Simulation summary

K2CdFeO4 in I-4
functional: HSE
largest unsigned sphere-projected magnetic moment among iron sites: 3.06 μ_B
largest unsigned sphere-projected magnetic moment among oxygen sites: 0.11 μ_B

BaPtTaO<sub>6</sub> (barium platinum tantalum oxide) in P312
functional: HSE
largest unsigned sphere-projected magnetic moment among platinum sites: 0.36 μ_B
largest unsigned sphere-projected magnetic moment among oxygen sites: 0.17 μ_B

Cl<sub>2</sub>F<sub>4</sub>MnRb<sub>2</sub> in I4/mmm
functional: HSE
largest unsigned sphere-projected magnetic moment among manganese sites: 2.62 μ_B

AtBr<sub>5</sub>V<sub>2</sub> in C2
functional: HSE
largest unsigned sphere-projected magnetic moment among vanadium sites: 1.81 μ_B